Computed values

According to DFT-PBEsol, InGa3N3Sb (Pm) has a cell volume per atom of 16.7 A^3/atom.
At the DFT-PBEsol level, CaInF6 (Fm-3m) (under biaxial strain of -1.5% in the (001) plane) shows a cell volume per atom of 19.4 A^3/atom.